Calculated properties

r2SCAN+U predicts that potassium lithium manganese oxide (K$_{2}$LiMnO$_{4}$) (No. 12) has a one-dimensional r.m.s. amplitude of vibration of potassium atoms at 298 K of 0.132 Å, a one-dimensional r.m.s. amplitude of vibration of lithium atoms at 298 K of 0.121 Å, a one-dimensional r.m.s. amplitude of vibration of manganese atoms at 298 K of 0.090 Å and a one-dimensional r.m.s. amplitude of vibration of oxygen atoms at 298 K of 0.128 Å.
r²SCAN gives Cu3VTe3S (R3m) a one-dimensional r.m.s. amplitude of vibration of copper atoms at 298 K of 0.116 Å, a one-dimensional r.m.s. amplitude of vibration of vanadium atoms at 298 K of 0.087 Å, a one-dimensional r.m.s. amplitude of vibration of tellurium atoms at 298 K of 0.102 Å and a one-dimensional r.m.s. amplitude of vibration of sulfur atoms at 298 K of 0.102 Å.
r²SCAN gives garnet-type In$_{2}$Sr$_{3}$Ge$_{3}$O$_{12}$ a one-dimensional r.m.s. amplitude of vibration of strontium atoms at 298 K of 0.076 Å, a one-dimensional r.m.s. amplitude of vibration of indium atoms at 298 K of 0.066 Å, a one-dimensional r.m.s. amplitude of vibration of germanium atoms at 298 K of 0.062 Å and a one-dimensional r.m.s. amplitude of vibration of oxygen atoms at 298 K of 0.079 Å.
r²SCAN gives pyrite-type SiN$_{2}$ a one-dimensional r.m.s. amplitude of vibration of silicon atoms at 298 K of 0.042 Å and a one-dimensional r.m.s. amplitude of vibration of nitrogen atoms at 298 K of 0.046 Å.